{"compound": "orthorhombic Ba2TiSnO6", "space_group": "No. 25", "method": "DFT (PBEsol)", "volume of the unit cell (Z = 1) [Å³]": 137.0}
{"compound": "orthorhombic Na3Lu(CO3)3", "space_group": "No. 40", "method": "r2SCAN meta-GGA", "volume of the unit cell [Å³]": 736.0, "number of atoms in the cell": 64}
{"compound": "tetragonal NbSiC", "space_group": "No. 129", "method": "PET-MAD-S 1.6 (machine-learned potential)", "volume of the unit cell (Z = 2) [Å³]": 72.02}
{"compound": "rhombohedral In2Ti4N5", "space_group": "No. 166", "method": "r2SCAN meta-GGA", "volume of the unit cell (hexagonal axes) [Å³]": 403.6, "number of formula units Z": 3}
{"compound": "trigonal NaPtO6I", "space_group": "No. 149", "method": "MACE-MPA-0 (machine-learned potential)", "volume of the unit cell [Å³]": 125.4, "number of atoms in the cell": 9}
{"compound": "monoclinic Mg2CuHg3O6", "space_group": "No. 12", "method": "MACE-MPA-0 (machine-learned potential)", "volume of the unit cell (Z = 2) [Å³]": 331.2}
{"compound": "EuSrO2", "space_group": "P4/mmm", "method": "DFT (PBE)", "volume of the unit cell (4 atoms) [Å³]": 67.63, "volume per atom [Å³]": 16.91}
{"compound": "rhombohedral Sb2SeTe2", "space_group": "No. 160", "method": "MACE-MPA-0+D3(BJ) (machine-learned potential)", "volume of the unit cell (hexagonal axes, 15 atoms) [Å³]": 442.5}
{"compound": "rhombohedral NbB2", "space_group": "No. 166", "method": "r2SCAN meta-GGA", "volume of the unit cell (hexagonal axes) [Å³]": 260.8, "number of formula units Z": 9, "volume per atom [Å³]": 9.660}
{"compound": "monoclinic Sc3InN4", "space_group": "No. 15", "method": "DFT (PBEsol)", "volume of the unit cell (32 atoms) [Å³]": 368.0}
{"compound": "orthorhombic K3SbS4", "space_group": "No. 36", "method": "DFT (PBE)", "volume of the unit cell (Z = 4) [Å³]": 985.0}
{"compound": "rhombohedral Mg13Ir3", "space_group": "No. 167", "method": "r2SCAN meta-GGA", "volume of the unit cell (hexagonal axes, Z = 6) [Å³]": 1866}